Computed values

crystal & space group & system & functional & remark & result \\
\hline
MgCN2 & I-42d & - & derived from G0W0@HSE06 & - & one-shot GW bandgap correction ΔE_g on top of HSE06 1.76 eV \\
K₃Bi₅Cu₂S₁₀ & Pnnm & - & r²SCAN shifted to the HSE06 gap with spin–orbit coupling & - & refractive index along the a axis at 589 nm 3.66; RI at 589 nm (along b) 4.09; n (E ∥ c, λ = 589 nm) 3.76 \\
CoAl₄B₂O₁₀ & P2₁/c & - & r²SCAN+U & - & root mean square displacement (RMSD) of B along the crystallographic a axis at 298 K 0.059 Å; b-axis RMS displacement of B at 298 K 0.052 Å; rms displacement of B along c at 298 K 0.059 Å; root mean square displacement (RMSD) of O along the crystallographic a axis at 298 K 0.061 Å; b-axis RMS displacement of O at 298 K 0.058 Å; rms displacement of O along c at 298 K 0.059 Å \\
LiAgFeNbO5 & C2 & - & HSE & - & calculated E_gap 3.1 eV \\
VCoRhGe & I-4m2 & - & r²SCAN & - & intensity reflection coefficient at 450 nm 59 %; intensity reflection coefficient at 550 nm 59 %; intensity reflection coefficient at 633 nm 56 %; intensity reflection coefficient at 650 nm 56 % \\
C₁₆H₁₆F₃NO₄ & P1̄ & - & r²SCAN+rVV10 & - & ΔE(VB1–VB2) 0.03 eV \\
ScNiZn4 & C2/m & - & r²SCAN & - & average Sc Bader charge 1.56 e; average Ni Bader charge -0.89 e; average Zn Bader charge -0.17 e \\
Zr₂NiRh & P2₁/m & - & r²SCAN & - & imaginary part of the interband dielectric function at 3 eV 18; imaginary part of the interband dielectric function at 5 eV 11 \\
Cs₃ScTa₂O₈ & P3̄m1 & - & r²SCAN & - & calculated E_gap 4.9 eV \\
AgCuTlInS₄ & I4̄ & - & PET-OMat-S (machine-learned potential) & - & mean atomic volume 24 A^3/atom \\
β-quartz GeO₂ & - & - & r²SCAN & - & magnetic moment per atom 0.0 μB/atom \\
diamond (C) & - & defect pair of a sulfur substitutional and a boron substitutional & r²SCAN & - & ΔE relative to the closest pair (lowest found, q = +1, d = 2.52 Å) 0.86 eV; ΔE relative to the closest pair (lowest found, q = +1, d = 2.95 Å) 1.26 eV; ΔE relative to the closest pair (lowest found, q = +1, d = 3.56 Å) 1.51 eV \\
Hf₂ZrS₃Se₃ & P31m & sheet, 1 layer & HSEsol+SOC & - & calculated minimum direct band gap 2.070 eV; harmonic average of the effective mass of holes over crystal directions 0.201 m0 \\
CoNi3Cu & R3m & - & r²SCAN & metallic, and in good metals electrons carry most of the heat & K/μ 2.25; speed of longitudinal sound waves 6.01 km s⁻¹; transverse elastic wave velocity v_t 3.17 km s⁻¹; average elastic wave velocity v_m 3.55 km s⁻¹; θ_D 479 K; glass limit of κ_lat 1.4 W/(m·K) \\
CrP₂ & C2/m & - & r²SCAN & - & plasma energy ħω_p 2.2 eV; Fermi velocity v_F (rms) 0.34 ×10⁶ m/s; N(E_F) for both spins 0.20 per eV per atom; electron-phonon coupling parameter λ_ep 0.21; transport e-ph coupling strength (λ_tr) 0.22; phonon energy ħω where cumulative λ_tr(ω) reaches λ_tr/2 32 meV \\
CrHfC₂ & I4₁/amd & - & HSE & - & density of states within about 0.4 eV of the Fermi energy 0.167 states/eV per atom; spin polarization around the Fermi energy 47.39 %; highest spin magnetic moment among all atomic sites 2.172 Bohr magnetons \\
half-Heusler YAuSn & F4̄3m & - & r²SCAN & - & F_vib(50 K) 22 meV/atom; F_vib(100 K) 16 meV/atom; F_vib(200 K) -9 meV/atom; F_vib(298 K) -46 meV/atom; F_vib(600 K) -203 meV/atom; F_vib(1000 K) -471 meV/atom \\
InGa₃N₄ & P4̄3m & interstitial hydrogen atom & r²SCAN with HSE06 band edges & - & (0/+1) charge transition level above the VBM 2.13 eV; (0/+1) charge transition level below the CBM 0.02 eV \\
Ba₁₀Ge₇O₃ & P6̄m2 & - & r²SCAN+rVV10 & - & magnetic moment per atom 0.0 μB/atom \\
CePdSn & P6̄2m & - & r²SCAN & - & average Ce Bader charge 1.42 e; average Pd Bader charge -1.12 e; average Sn Bader charge -0.30 e \\
Sr₃MgRh₃(100) surface & Cmcm & top layer Sr₃MgRh₃, then Sr₃MgRh₃ & r²SCAN & - & outward relaxation of surface Mg atoms relative to the slab center -0.13 Å \\
BaCa₂As₂ & P3̄m1 & - & r²SCAN with spin–orbit coupling & - & S (undoped, τ ∝ 1/DOS, 900 K) -973 uV/K \\
MoRu2B4 & Immm & - & GGA-PBEsol & - & density of states within about 0.2 eV of the Fermi energy 0.471 states/eV per atom \\
K₆Au₄BrCl & I4/mmm & - & BEEF-vdW & - & elastic Debye temperature θ_D 136.2 K \\